Simulation summary

SrPdAl5 (space group P4/mmm, no. 123) | r2SCAN meta-GGA | bulk modulus B: 74 GPa
C14H20CoSi2 (space group P21, no. 4) | HSE06 hybrid DFT | largest absolute integrated magnetization in any Co atomic sphere: 0.89 Bohr magnetons
K2LiScCl6 (space group I4/m, no. 87) | GGA-PBEsol (remark: doubtful) | hole effective mass (harmonic mean over directions): 1.837 mₑ
KLiSn4Cl10 (space group I422, no. 97), at 1.5 GPa | r2SCAN meta-GGA | relative volume variation: -7.122 %